DFT results

According to r2SCAN+U, RbScPuBr6 [P-31c] has a calculated band gap of 0.4 eV.

At the r2SCAN meta-GGA level, NdIr4B4 [P42/n] (remark: 4f levels left out) shows a calculated band gap of 0.0 eV.

According to HSE06 hybrid DFT, PtPdSe4 [P21/c] has a calculated band gap of 1.0 eV.

According to r2SCAN meta-GGA, Ti6InGe [Amm2] has a calculated band gap of 0.0 eV.

At the PBEsol+SOC level, Y3Fe2Co6Ni [R-3m] shows a calculated band gap of 0.0 eV.

According to HSE06 hybrid DFT, YBi2OsO7 [Amm2] has a calculated band gap of 1.8 eV.

At the HSE06 hybrid DFT level, W3MoAl2C2 [P3m1] (with the lattice vectors of Nb3MoAl2C2) shows a calculated band gap of 0.0 eV.

According to r2SCAN+rVV10, ZrCoZn [Cmcm] has a calculated band gap of 0.0 eV.